DFT results

formula  symmetry  theory  result
IrCrS  #63  rVV10  volume of the conventional unit cell 203.2 Å³; number of atoms in the cell 12
MgLa2CrO6  R-3  mBEEF  cell volume (hexagonal axes, Z = 3) 353.8 Å³